Simulation summary

cubic Ca$_3$Au$_4$Al$_4$ [No. 217] | r²SCAN | shear modulus 16.9 GPa | Young's modulus 47.2 GPa | Poisson ratio 0.40 | density 6.98 g/cm³ | hydrostatic bulk modulus 76.0 GPa | universal anisotropy index 1.5
Mn3Al5 [I4/mmm] | r²SCAN | shear modulus 86 GPa | Young's modulus 200 GPa
trigonal Ag$_4$ZnGa$_7$ [No. 164] | r²SCAN | shear modulus 19.0 GPa | Young's modulus 52.7 GPa | Poisson ratio 0.39 | density 8.04 g/cm³ | hydrostatic bulk modulus 78.3 GPa | universal anisotropy index 4.7
rhombohedral Co$_2$ScSbO$_6$ [No. 146] | r2SCAN+U | shear modulus 83.7 GPa | Young's modulus 219 GPa | Poisson ratio 0.31 | density 5.68 g/cm³ | hydrostatic bulk modulus 187 GPa | universal anisotropy index 0.05
rhombohedral Al$_2$V$_2$S$_5$ [No. 160] | r2SCAN+rVV10 | shear modulus 26 GPa | Young's modulus 66 GPa
Sr8Mn2FeN8 [C2/m] | r²SCAN | shear modulus 35.7 GPa | Young's modulus 90.7 GPa | Poisson ratio 0.27 | density 4.52 g/cm³ | hydrostatic bulk modulus 64.5 GPa | universal anisotropy index 0.26
monoclinic SrY$_2$Si$_2$S$_8$ [No. 9] | r²SCAN | shear modulus 14.5 GPa | Young's modulus 39.4 GPa | Poisson ratio 0.35 | density 3.20 g/cm³ | hydrostatic bulk modulus 43.9 GPa | universal anisotropy index 1.4
V5O12 [C2] | r2SCAN+U | shear modulus 25.9 GPa | Young's modulus 65.9 GPa | Poisson ratio 0.27 | density 3.13 g/cm³ | hydrostatic bulk modulus 47.0 GPa | universal anisotropy index 0.82
rhombohedral Hf$_2$ON$_2$H$_2$ [No. 166] | r2SCAN+D4 | shear modulus 47 GPa | Young's modulus 118 GPa
Sr2YCu3O7 [Pmmm] | r²SCAN | shear modulus 62 GPa | Young's modulus 161 GPa
Ca5Bi3O [I4/mcm] | r2SCAN+rVV10 | shear modulus 19.5 GPa | Young's modulus 50.6 GPa | Poisson ratio 0.30 | density 5.54 g/cm³ | hydrostatic bulk modulus 41.8 GPa | universal anisotropy index 4.7
Ta3Mo3B4 [Amm2] | r²SCAN | shear modulus 206 GPa | Young's modulus 502 GPa | Poisson ratio 0.22 | density 12.2 g/cm³ | hydrostatic bulk modulus 298 GPa | universal anisotropy index 0.07
orthorhombic KLaSi(CN$_2$)$_4$ [No. 18] | r²SCAN | shear modulus 18.8 GPa | Young's modulus 49.5 GPa | Poisson ratio 0.32 | density 2.44 g/cm³ | hydrostatic bulk modulus 35.2 GPa | universal anisotropy index 2.9
monoclinic CaYV$_2$O$_6$ [No. 4] | r2SCAN+U | shear modulus 97.4 GPa | Young's modulus 249 GPa | Poisson ratio 0.28 | density 4.92 g/cm³ | hydrostatic bulk modulus 187 GPa | universal anisotropy index 0.13
triclinic C$_{30}$H$_{22}$N$_8$O$_2$ [No. 2] | r2SCAN+rVV10 | shear modulus 6.4 GPa | Young's modulus 16.7 GPa | Poisson ratio 0.30 | density 1.49 g/cm³ | hydrostatic bulk modulus 11.6 GPa | universal anisotropy index 3.4
tetragonal Sr$_2$CaSnO [No. 123] | r2SCAN+rVV10 | shear modulus 44.0 GPa | Young's modulus 104 GPa | Poisson ratio 0.18 | density 4.59 g/cm³ | hydrostatic bulk modulus 53.9 GPa | universal anisotropy index 0.15
Nb2Mn3Be [R-3m] | GGA-PBEsol | shear modulus 99 GPa | Young's modulus 261 GPa
hexagonal YPdPb [No. 189] | r²SCAN | shear modulus 40 GPa | Young's modulus 105 GPa
Heusler Co$_2$FeGa | r²SCAN | shear modulus 105 GPa | Young's modulus 269 GPa | Poisson ratio 0.28 | density 8.86 g/cm³ | hydrostatic bulk modulus 203 GPa | universal anisotropy index 1.1
trigonal Fe$_2$Zn$_2$C [No. 164] | r²SCAN | shear modulus 91 GPa | Young's modulus 229 GPa
Hf2Pd2InBi [I-42d] | r²SCAN | shear modulus 54.4 GPa | Young's modulus 142 GPa | Poisson ratio 0.31 | density 11.4 g/cm³ | hydrostatic bulk modulus 123 GPa | universal anisotropy index 0.13
hexagonal TiO (titanium monoxide) [No. 194] | r2SCAN+U | shear modulus 150 GPa | Young's modulus 343 GPa
monoclinic BaAs$_2$Se$_4$ [No. 9] | r2SCAN+rVV10 | shear modulus 9.9 GPa | Young's modulus 26.1 GPa | Poisson ratio 0.32 | density 5.00 g/cm³ | hydrostatic bulk modulus 20.8 GPa | universal anisotropy index 1.4
orthorhombic CaP$_6$N$_{12}$H$_4$ [No. 64] | r²SCAN | shear modulus 74.5 GPa | Young's modulus 180 GPa | Poisson ratio 0.21 | density 2.80 g/cm³ | hydrostatic bulk modulus 102 GPa | universal anisotropy index 0.22
tetragonal CaNiIn$_5$ [No. 123] | r²SCAN | shear modulus 27.6 GPa | Young's modulus 71.5 GPa | Poisson ratio 0.29 | density 7.04 g/cm³ | hydrostatic bulk modulus 58.1 GPa | universal anisotropy index 0.37
tetragonal HfPdPt$_6$ [No. 123] | r²SCAN | shear modulus 88.5 GPa | Young's modulus 237 GPa | Poisson ratio 0.34 | density 19.3 g/cm³ | hydrostatic bulk modulus 248 GPa | universal anisotropy index 0.34
orthorhombic VCrB$_3$ [No. 63] | r²SCAN | shear modulus 241 GPa | Young's modulus 552 GPa | Poisson ratio 0.15 | density 5.60 g/cm³ | hydrostatic bulk modulus 256 GPa | universal anisotropy index 0.15
rhombohedral Sc$_4$CoRu$_2$Sn [No. 166] | r²SCAN | shear modulus 51.9 GPa | Young's modulus 136 GPa | Poisson ratio 0.31 | density 6.61 g/cm³ | hydrostatic bulk modulus 118 GPa | universal anisotropy index 0.19
tetragonal La$_2$Cu$_4$Ga$_3$Sn [No. 115] | r²SCAN | shear modulus 43.3 GPa | Young's modulus 112 GPa | Poisson ratio 0.29 | density 7.49 g/cm³ | hydrostatic bulk modulus 91.0 GPa | universal anisotropy index 0.25
monoclinic LuY$_3$Ti$_4$O$_{14}$ [No. 15] | r²SCAN | shear modulus 110 GPa | Young's modulus 279 GPa
cubic Y$_3$Ga$_5$O$_{12}$ (yttrium gallium garnet) [No. 230] | r²SCAN | shear modulus 90.0 GPa | Young's modulus 230 GPa | Poisson ratio 0.28 | density 5.79 g/cm³ | hydrostatic bulk modulus 176 GPa | universal anisotropy index 0.01; vs measured: shear modulus = 92 GPa (garnet, single crystal, average from measured elastic constants, Brillouin scattering), Young's modulus = 235 GPa (garnet, single crystal, average from measured elastic constants, Brillouin scattering), Poisson's ratio = 0.28 (garnet, single crystal, average from measured elastic constants, Brillouin scattering), density = 5.79 g/cm³ (single crystal), bulk modulus = 175 GPa (garnet, single crystal, from measured elastic constants, Brillouin scattering)
cubic ordered Ta$_3$W$_{0.875}$Mo$_{0.125}$ [No. 225] | r²SCAN | shear modulus 69 GPa | Young's modulus 187 GPa